DFT results

NbMoCr2N2 (P4mm), -1% biaxial strain in the (001) plane by SevenNet-l3i5 (machine-learned potential) -> energy relative to the unstrained cell 2.762 meV/atom, mean in-plane stress, positive in tension -3.932 GPa
LuZnPO (R-3m), uniaxial strain ∥ [0001]: +1.2% by r²SCAN -> energy relative to the unstrained cell 1.188 meV/atom, uniaxial stress, positive in tension 2.139 GPa
V6Mo (R-3), biaxially strained by +3% in the (0001) plane, cell otherwise fixed by MACE-MPA-0 (machine-learned potential) -> energy relative to the unstrained cell 28.60 meV/atom, mean in-plane stress, positive in tension 10.33 GPa
AgCuCdSnSeS3 (P1), +3% biaxial strain in the (010) plane by PET-MAD-S 1.6 (machine-learned potential) -> energy relative to the unstrained cell 8.237 meV/atom, mean in-plane stress, positive in tension 1.896 GPa
BNbO4 (F-43m), (001)-plane biaxial strain: +1% by r²SCAN -> energy relative to the unstrained cell 1.369 meV/atom, mean in-plane stress, positive in tension 1.202 GPa
HfZrTi6N8 (Fmmm), +1.5% shear strain between [100] and [010] by PET-OMAD-S (machine-learned potential) -> energy relative to the unstrained cell 0.762 meV/atom, shear stress 1.651 GPa
Cu2ZnGeS3Te (Cm), [001]–[010] shear strain: +1.5% by GGA-PBEsol -> energy relative to the unstrained cell 0.509 meV/atom, shear stress 0.544 GPa
FrKI2 (R-3m), biaxially strained by +3% in the (0001) plane, cell otherwise fixed by r²SCAN -> energy relative to the unstrained cell 6.000 meV/atom, mean in-plane stress, positive in tension 0.568 GPa